Simulation summary

Crystal & Symmetry & Functional & Result \\
\hline
Fe$_{2}$Co$_{5}$ & Immm & EAM (force field) & unit cell volume 157.4 Å³; number of formula units Z 2 \\
NaInSe2 & R-3m & SCAN & unit cell volume (hexagonal axes, 12 atoms) 286.1 Å³; volume per atom 23.84 Å³ \\
ScOI & Pmmn & r²SCAN+rVV10 & volume of the unit cell (6 atoms) 137.6 Å³ \\
SrTe$_{3}$O$_{8}$ & P4$_{2}$/m & r²SCAN+rVV10 & unit cell volume (Z = 2) 314.4 Å³; volume per atom 13.10 Å³ \\
SnSi$_{5}$Ge$_{6}$ & C2 & PET-OMAD-S (machine-learned potential) & volume of the unit cell (Z = 2) 534.0 Å³ \\
γ-TiCu & P4/nmm & PBE & cell volume V 57.92 Å³; number of formula units Z 2 \\
InAl$_{2}$PBi$_{2}$ & P3m1 & PET-MAD-S 1.6 (machine-learned potential) & unit-cell volume (Z = 1) 179.2 Å³ \\
PbCdTe2 & R-3m & r2SCAN & unit cell volume (hexagonal axes) 376.4 Å³; number of formula units Z 3; volume per atom 31.37 Å³ \\
Na$_{2}$Mg(CO$_{3}$)$_{2}$ & R$\bar{3}$ & r2SCAN & unit cell volume (hexagonal axes) 341.9 Å³; number of atoms in the cell 33 \\
CoFe & R$\bar{3}$m & PBE & unit cell volume (hexagonal axes) 68.45 Å³; number of atoms in the cell 6 \\
TiCo$_{2}$Sn$_{2}$ & Pmmn & r2SCAN & cell volume 164.2 Å³; number of formula units Z 2 \\
scheelite LaNbO$_{4}$ & - & WC & cell volume 333.2 Å³; number of atoms in the cell 24; volume per atom 13.88 Å³ \\
open-framework Si (Si24) & - & LDA & cell volume V (24 atoms) 515.9 Å³ \\
CaAl$_{4}$O$_{7}$ & C2/c & PET-MAD (a learned potential that was trained on r²SCAN), at its own relaxed structure and not DFT's & cell volume V 597.6 Å³; number of formula units Z 4 \\
TiNbCo$_{2}$Sn$_{2}$ & P$\bar{4}$m2 & PBEsol & cell volume V 102.0 Å³; number of formula units Z 1 \\
MoMn3AlAs4 & Pm & r²SCAN+rVV10 & unit cell volume (72 atoms) 1199 Å³ \\